Simulation summary

Task: estimate the r2SCAN result for CuAl2Cr3Se8 (R3m) (at 600 K).
Answer: phonon frequency below which 50% of the heat is carried 44 cm⁻¹ and phonon frequency below which 90% of the heat is carried 90 cm⁻¹

Task: estimate the r2SCAN result for InBa4SbO8 (Cmmm, No. 65) (300 K).
Answer: phonon frequency below which 50% of the heat is carried 52 cm⁻¹ and phonon frequency below which 90% of the heat is carried 199 cm⁻¹

Q: What does r2SCAN give for KNpN2 (C2/m) (at 300 K)?
A: The phonon frequency below which 50% of the heat is carried is 76 cm⁻¹ and the phonon frequency below which 90% of the heat is carried is 156 cm⁻¹.

Task: estimate the r2SCAN result for AgInZrS4 (Imma) (at 300 K).
Answer: phonon frequency below which 50% of the heat is carried 33 cm⁻¹ and phonon frequency below which 90% of the heat is carried 139 cm⁻¹

Q: What does r²SCAN+rVV10 give for In2MgTe4 (I-4, No. 82) (600 K)?
A: The phonon frequency below which 50% of the heat is carried is 26 cm⁻¹ and the phonon frequency below which 90% of the heat is carried is 52 cm⁻¹.

Task: estimate the r2SCAN result for CsAs3O8 (C2/c, No. 15) (600 K).
Answer: phonon frequency below which 50% of the heat is carried 91 cm⁻¹ and phonon frequency below which 90% of the heat is carried 390 cm⁻¹

Task: estimate the r²SCAN+U result for FeAuF6 (R-3) (at 300 K).
Answer: phonon frequency below which 50% of the heat is carried 48 cm⁻¹ and phonon frequency below which 90% of the heat is carried 111 cm⁻¹

Task: estimate the r²SCAN+U result for SrNi2Fe(PO4)3 (Imma) (at 600 K).
Answer: phonon frequency below which 50% of the heat is carried 62 cm⁻¹ and phonon frequency below which 90% of the heat is carried 227 cm⁻¹

Q: What does r²SCAN+U give for NiMgO2 (P4/mmm, No. 123) (300 K)?
A: The phonon frequency below which 50% of the heat is carried is 88 cm⁻¹ and the phonon frequency below which 90% of the heat is carried is 317 cm⁻¹.

Task: estimate the r²SCAN+U result for In2VO5 (Pna21) (at 600 K).
Answer: phonon frequency below which 50% of the heat is carried 60 cm⁻¹ and phonon frequency below which 90% of the heat is carried 223 cm⁻¹

Q: What does r2SCAN give for orthorhombic YF3 (Pnma, No. 62) (600 K)?
A: The phonon frequency below which 50% of the heat is carried is 83 cm⁻¹ and the phonon frequency below which 90% of the heat is carried is 239 cm⁻¹.

Q: What does r2SCAN give for Al3Li4Ge3O12I sodalite (600 K)?
A: The phonon frequency below which 50% of the heat is carried is 36 cm⁻¹ and the phonon frequency below which 90% of the heat is carried is 122 cm⁻¹.

Task: estimate the r2SCAN result for ZnCdMg14O16 (P4/mmm, No. 123) (300 K).
Answer: phonon frequency below which 50% of the heat is carried 65 cm⁻¹ and phonon frequency below which 90% of the heat is carried 269 cm⁻¹

Task: estimate the r2SCAN result for olivine-type Ca2SiS4 (600 K).
Answer: phonon frequency below which 50% of the heat is carried 51 cm⁻¹ and phonon frequency below which 90% of the heat is carried 151 cm⁻¹

Q: What does r²SCAN+rVV10 give for Zn2Cd3TeSe4 (Imm2, No. 44) (300 K)?
A: The phonon frequency below which 50% of the heat is carried is 24 cm⁻¹ and the phonon frequency below which 90% of the heat is carried is 88 cm⁻¹.

Q: What does r2SCAN give for Na4Al3Si3O12 (P-43n) (at 600 K)?
A: The phonon frequency below which 50% of the heat is carried is 44 cm⁻¹ and the phonon frequency below which 90% of the heat is carried is 252 cm⁻¹.

Task: estimate the r²SCAN+rVV10 result for ZnIn2Se3S (P1) (at 600 K).
Answer: phonon frequency below which 50% of the heat is carried 34 cm⁻¹ and phonon frequency below which 90% of the heat is carried 64 cm⁻¹

Task: estimate the r²SCAN+U result for VCrSrO5 (C2/c, No. 15) (600 K).
Answer: phonon frequency below which 50% of the heat is carried 73 cm⁻¹ and phonon frequency below which 90% of the heat is carried 348 cm⁻¹

Q: What does r2SCAN give for Sc2Ba3O5Se (P4/mmm, No. 123) (300 K)?
A: The phonon frequency below which 50% of the heat is carried is 75 cm⁻¹ and the phonon frequency below which 90% of the heat is carried is 324 cm⁻¹.

Q: What does r²SCAN+rVV10 give for SrUP2S8 (P42/mbc) (at 300 K)?
A: The phonon frequency below which 50% of the heat is carried is 30 cm⁻¹ and the phonon frequency below which 90% of the heat is carried is 61 cm⁻¹.

Task: estimate the r²SCAN+rVV10 result for SnP2Se6 (R3, No. 146) (300 K).
Answer: phonon frequency below which 50% of the heat is carried 32 cm⁻¹ and phonon frequency below which 90% of the heat is carried 80 cm⁻¹

Q: What does r²SCAN+rVV10 give for alpha-ZnCl2 (300 K)?
A: The phonon frequency below which 50% of the heat is carried is 37 cm⁻¹ and the phonon frequency below which 90% of the heat is carried is 95 cm⁻¹.

Q: What does r2SCAN give for MoSrO4 (Cmcm, No. 63) (300 K)?
A: The phonon frequency below which 50% of the heat is carried is 52 cm⁻¹ and the phonon frequency below which 90% of the heat is carried is 127 cm⁻¹.

Q: What does r2SCAN give for RuSi2 (Cmce) (at 600 K)?
A: The phonon frequency below which 50% of the heat is carried is 98 cm⁻¹ and the phonon frequency below which 90% of the heat is carried is 246 cm⁻¹.